rVV10 predicts that TaNbSSe3 [P3m1] has a conventional cell volume (6 atoms) of 133.9 Å³.
DFT-HSE06 predicts that NbVPt3Zn [I4/mmm] has a unit cell volume (Z = 4) of 353.3 Å³ and a volume per atom of 14.72 Å³.
DFT-PBEsol gives Si3Ge5 [Pm] a conventional cell volume (16 atoms) of 348.3 Å³ and a volume per atom of 21.77 Å³.
DFT-r2SCAN gives Ta2Au [Fmmm] a unit cell volume of 210.7 Å³, a number of atoms in the cell of 12 and a volume per atom of 17.56 Å³.